Calculated properties

Ba2ZrO4 (001) [I4/mmm] on aluminum antimonide (110) [F-43m] was studied in r²SCAN+rVV10, where its interfacial work of separation equals 0.77 J m⁻², its smallest cross-interface atomic separation equals 1.77 angstrom and its interface dipole barrier equals -3.20 eV.
Co2AgNi5 [P2] (+1.5% biaxial strain in the (001) plane) was studied in PBEsol+DMFT, where its computed energy gap equals 0.00 eV.
Within DFT (r2SCAN), ZrAg2TeO6 [R3] is found to have a wavenumber of the lowest-lying optical phonon at the Brillouin zone centre (negative if imaginary) of 74.31 1/cm.
Within OFR2, SnGaSb [P-3m1] (under uniaxial strain of +1.5% in the [1-100] direction) is found to have an average volume per atom of 30.8 Å³ per atom.
Al5Co2Hf [I4/mmm] was studied in DFT (r2SCAN) (remark: metallic, and in good metals electrons carry most of the heat), where its Pugh ratio (K/G) equals 1.36, its longitudinal speed of sound equals 6.54 km s⁻¹, its shear-wave speed c_s equals 3.98 km s⁻¹, its average sound velocity equals 4.40 km s⁻¹, its Debye temperature equals 542 K and its minimum lattice contribution to the thermal conductivity equals 1.4 W/mK.
C10H14O4Pt [P-1] ((001)-plane biaxial strain: -2.4%, cell clamped out of plane) was studied in r²SCAN+D3(BJ), where its electron effective mass m* equals 2.50 m0.
RhAsS4 [C2/m] was studied in hybrid DFT (HSE06), where its computed energy gap equals 1.42 eV.
Within DFT (r2SCAN), a Mn substitutional on Cd (site 5 of 5) in ordered CdSe0.375Te0.625 [Cm] (1/16 substitution) is found to have a substitutional energy of -0.15 eV.
Cs2LiCmAt6 [Fm-3m] was studied in r²SCAN+rVV10, where its total magnetization equals 0.00 μB per formula unit.
C17H15N3S2 [P-1] was studied in r²SCAN + SOC, where its VB spin splitting equals 0.00 meV, its valence-band spin-splitting strength α_v equals 0.00 eV Å, its conduction band spin-splitting energy equals 0.00 meV and its spin-splitting parameter α of the conduction band equals 0.00 eV Å.
ZnSeO3 [Pbca] was studied in DFT (r2SCAN), where its hole mass parallel to the c-axis equals 3.8 m0, its hole effective mass along the b axis equals 3.9 m0 and its hole mass along the a-axis equals 5.7 m0.
a barium germanate (001) [P212121]/lead sulfide (100) [Fm-3m] heterostructure was studied in r²SCAN+rVV10 with HSE06 band edges, where its VBO (BaGeO3 − PbS) equals -3.39 eV.
Within r²SCAN+rVV10, CoFeS2 [Aem2] (at 600 K) is found to have a median v_g of heat-carrying phonons along the κ_max direction of 2.2 km s⁻¹ and a median phonon scattering time for heat-carrying modes in the direction of best heat conduction of 8.8 ps.
Within DFT (r2SCAN), In3ScY12 [P4/mmm] is found to have a ρλ figure of merit along the worst transport axis of 61.0 ×10⁻¹⁶ Ω m² and a transport spin polarisation of 29 %.
Mobile electrons in ZrSrSi3O9 [P-6c2] was studied in HSE06 + SOC, where its S (900 K, doping 1e+18 cm⁻³) equals -680 μV K⁻¹, its S (900 K, doping 1e+19 cm⁻³) equals -482 μV K⁻¹, its S (900 K, doping 1e+20 cm⁻³) equals -295 μV K⁻¹ and its S (900 K, doping 1e+21 cm⁻³) equals -156 μV K⁻¹.
Within DFT (r2SCAN), CuTaSe2 [P63mc] is found to have a modulus of elasticity in shear of 51 GPa and an elastic modulus (E) of 132 GPa.
Within PET-OMat-S (machine-learned potential), Nb2TaZrGe2 [P4mm] is found to have an E_form of -0.47 eV per atom.
AlF3 [Cmcm] was studied in DFT (r2SCAN), where its average linear thermal expansion coefficient at 300 K equals 11.1 ppm/K, its mean coefficient of linear thermal expansion from 300 to 1000 K equals 13.7 ppm/K, its fully quasi-harmonic thermal expansion coefficient at 300 K equals 11.1 ppm/K, its Grüneisen parameter γ at 300 K equals 0.67, its (∂P/∂T)_V at 300 K equals 1.7 MPa/K and its zero-point lattice expansion ΔV/V equals 1.31 % of volume.
Cu2YCa [P4/mmm] was studied in DFT (r2SCAN), where its intraband plasma frequency equals 5.01 eV, its Fermi velocity v_F (rms) equals 5.32 ×10⁵ m/s, its ρ·λ equals 11.2 ×10⁻¹⁶ Ω m², its minimum plasma frequency equals 4.45 eV, its Drude plasma energy (maximum over directions) equals 5.27 eV and its figure of merit ρλ along the optimal transport axis equals 10.5 ×10⁻¹⁶ Ω m².
Within DFT (r2SCAN), ZnIr4Ti5 [P4/mmm] is found to have an E_form of -0.75 eV per atom.
Within r²SCAN+rVV10, ordered RbMg0.5Zn0.5P [Ibam] is found to have an effective electron mass in the a direction of 0.25 m0, a m_e* along c of 0.27 m0 and a conduction-band effective mass along b of 1.2 m0.
CuB2C8N8 [C2/m] was studied in r²SCAN+rVV10, where its copper site moment equals 0.75 μB.
Within rVV10, NbZrSe4 [P2/m] is found to have a bulk modulus of 40 GPa.
the (100) SnCaBa surface [Pnma] (Ba termination above Ca, from the bulk band edges) was studied in hybrid DFT (HSE06), where its E_vac − E_CBM equals 1.58 eV.